{"compound": "AgPbUS₄", "space_group": "Imma", "method": "r2SCAN+rVV10", "energy above the hull (EAH) [meV atom⁻¹]": 60, "E_coh [eV per atom]": 4.46, "ρ [g/cm^3]": 6.71, "ΔEf with SOC [eV per atom]": -0.922}
{"compound": "C₁₀H₁₄N₂O₃", "space_group": "P-1", "method": "r2SCAN+rVV10", "energy above the hull (EAH) [meV atom⁻¹]": 255, "E_coh [eV per atom]": 4.61, "ρ [g/cm^3]": 1.44}
{"compound": "SrLaCuSbO₆", "space_group": "Pc", "method": "r2SCAN+U", "energy above the hull (EAH) [meV atom⁻¹]": 22, "ρ [g/cm^3]": 6.55, "ΔEf with SOC [eV per atom]": -2.439}
{"compound": "Sr₂CoTeO₆", "space_group": "P2₁/c", "method": "r2SCAN+U", "energy above the hull (EAH) [meV atom⁻¹]": 0.0, "ρ [g/cm^3]": 6.02, "ΔEf with SOC [eV per atom]": -2.237}
{"compound": "Am(BF₄)₃", "space_group": "P6₃/m", "method": "r2SCAN", "energy above the hull (EAH) [meV atom⁻¹]": 0.0, "E_coh [eV per atom]": 5.27, "ρ [g/cm^3]": 4.10, "ΔEf with SOC [eV per atom]": -3.309}
{"compound": "BiMn₂O₆", "space_group": "P-31m", "method": "r2SCAN+U", "energy above the hull (EAH) [meV atom⁻¹]": 0.0, "ρ [g/cm^3]": 6.87, "ΔEf with SOC [eV per atom]": -1.597}
{"compound": "Cs3Pm2YS6", "space_group": "C2/m", "method": "r2SCAN+rVV10", "remark": "4f levels left out", "energy above the hull (EAH) [meV atom⁻¹]": 5, "ρ [g/cm^3]": 4.50}
{"compound": "NaYbSiO₄", "space_group": "Pnma", "method": "r2SCAN", "energy above the hull (EAH) [meV atom⁻¹]": 0.0, "E_coh [eV per atom]": 5.78, "ρ [g/cm^3]": 5.38, "ΔEf with SOC [eV per atom]": -3.069}
{"compound": "KHgScCl₆", "space_group": "P-31c", "method": "r2SCAN+rVV10", "energy above the hull (EAH) [meV atom⁻¹]": 26, "E_coh [eV per atom]": 3.43, "ρ [g/cm^3]": 3.22, "ΔEf with SOC [eV per atom]": -1.898}
{"compound": "BaAuCmSe₃", "space_group": "Cmcm", "method": "r2SCAN+rVV10", "energy above the hull (EAH) [meV atom⁻¹]": 0.0, "E_coh [eV per atom]": 4.75, "ρ [g/cm^3]": 8.39, "total moment μ_tot [μB per formula unit]": 0.00, "ΔEf with SOC [eV per atom]": -1.685}
{"compound": "K₅AuP₂", "space_group": "P6₃/mmc", "method": "r2SCAN+rVV10", "energy above the hull (EAH) [meV atom⁻¹]": 0.0, "E_coh [eV per atom]": 2.43, "ρ [g/cm^3]": 2.98, "ΔEf with SOC [eV per atom]": -0.491}
{"compound": "Cs₂LiNp₃O₁₂", "space_group": "R-3m", "method": "r2SCAN", "energy above the hull (EAH) [meV atom⁻¹]": 18, "E_coh [eV per atom]": 5.40, "ρ [g/cm^3]": 6.22, "ΔEf with SOC [eV per atom]": -2.667}